Computed values

- monoclinic PdGeTe4 in P2/m: r²SCAN+rVV10 theoretical band gap with SOC 0.00 eV
- monoclinic Ca3Mg7Sn4 in C2/m: r²SCAN theoretical band gap with SOC 0.00 eV